First-principles data

rubidium strontium bromide Rb<sub>6</sub>SrBr<sub>8</sub> (space group No. 148) by r2SCAN+rVV10 → electron density-of-states effective mass 0.39 m0, electron effective density of states (Nc) at 300 K 6.1e+18 cm^-3, splitting between the lowest and second-lowest conduction bands 1.35 eV, m<sub>h</sub> 18 m0, hole density-of-states effective mass 22 m0, valence band effective density of states N<sub>v</sub> at 300 K 2.5e+21 cm^-3
intermetallic NiCu<sub>2</sub>Al<sub>3</sub> (space group No. 123) by DFT (r2SCAN) → DOS(E<sub>F</sub>) 0.20 per eV per atom
alpha-NaVO3 (space group C2/c) by DFT (r2SCAN) → Fröhlich coupling constant α for holes 6.40, average LO phonon energy 63 meV
MnV(PO4)2(OH)2 (space group P-1) by r2SCAN+U → average electron effective mass 1.70 m0